With r2SCAN meta-GGA, we obtain for tetragonal Mo-Co-Zn compound MoCoZn (space group I4mm) a formation energy of 0.1 eV/atom.